First-principles data

## Bi7Te [No. 12]
r²SCAN+rVV10 results
cell volume: 1128 Å³
number of formula units Z: 4
volume per atom: 35.26 Å³

## wurtzite ZnSe [P63mc]
Stillinger-Weber (force field) results
unit cell volume: 91.10 Å³
number of atoms in the cell: 4

## Pb8S3Se5 [No. 6]
rev-vdW-DF2 results
volume of the unit cell: 452.7 Å³
number of formula units Z: 1

## B2 FeTi
HSEsol results
volume of the unit cell: 27.78 Å³
number of formula units Z: 1
volume per atom: 13.89 Å³

## AlRu3 [No. 225]
revTPSS results
unit cell volume (Z = 4): 217.8 Å³

## KPuO2(CO3) [P63/mmc]
r²SCAN+U results
unit cell volume (Z = 2): 223.4 Å³

## scheelite-type potassium metaperiodate
HSE results
unit cell volume: 429.1 Å³
number of atoms in the cell: 24

## In2GaZnAu4Ba2 [No. 21]
PET-MAD-S 1.6 (machine-learned potential) results
conventional cell volume (Z = 2): 494.9 Å³

## AgLaOSe [No. 129]
vdW-DF-C09 results
unit cell volume (8 atoms): 155.4 Å³

## NiPuCl6 [C2/m]
r²SCAN+U+rVV10 results
unit cell volume (16 atoms): 399.5 Å³

## Zn2Ag4Ca [No. 139]
r²SCAN+rVV10 results
conventional cell volume (Z = 2): 252.0 Å³

## MnFeNi4Ga2 [P4/mmm]
SevenNet-0 (machine-learned potential) results
cell volume: 95.65 Å³
number of atoms in the cell: 8
volume per atom: 11.96 Å³